[GGA-PBEsol] Pt5S4 [P21/c]: volume of the unit cell = 296.5 Å³, number of atoms in the cell = 18
[MACE-MPA-0 (machine-learned potential)] LuYTa2O8 (lutetium yttrium tantalum oxide) [#3]: volume of the unit cell (12 atoms) = 151.1 Å³
[r²SCAN] Ta-Rh-Pt compound Ta2RhPt [#65]: volume of the unit cell = 126.8 Å³, number of formula units Z = 2, volume per atom = 15.85 Å³
[r2SCAN+rVV10] AgAuSc2O4 (silver gold scandium oxide) [#13]: volume of the unit cell = 218.2 Å³, number of formula units Z = 2, volume per atom = 13.64 Å³
[PET-MAD-S 1.6 (machine-learned potential)] Ga4InP2As3 [#160]: volume of the unit cell (hexagonal axes) = 686.2 Å³, number of formula units Z = 3
[r2SCAN+rVV10] Sb3AsS6 [Pmc21]: volume of the unit cell = 480.2 Å³, number of atoms in the cell = 20
[GGA-PBEsol] Co3Al3Si4 [Im-3m]: volume of the unit cell = 518.8 Å³, number of formula units Z = 4, volume per atom = 12.97 Å³
[HSE12s] Pt2AgB (platinum silver boride) [#164] (remark: doubtful: it relaxed to a cell whose proportions differ from the given one's by over 8%): volume of the unit cell (4 atoms) = 57.38 Å³, volume per atom = 14.35 Å³
[HSE] TlScF6 [R-3] (remark: doubtful: it relaxed to a cell whose proportions differ from the given one's by over 8%): volume of the unit cell (hexagonal axes, Z = 3) = 413.4 Å³, volume per atom = 17.22 Å³
[rev-vdW-DF2] Pd4TeSeS6 [P1] (remark: doubtful: it relaxed to a cell whose proportions differ from the given one's by over 8%): volume of the unit cell (12 atoms) = 236.8 Å³
[r2SCAN+D3(BJ)-ATM] Y3NbO7 [Pnma]: volume of the unit cell = 577.9 Å³, number of formula units Z = 4
[rSCAN] AlIn3O4 (aluminum indium oxide) [#38]: volume of the unit cell = 267.8 Å³, number of formula units Z = 2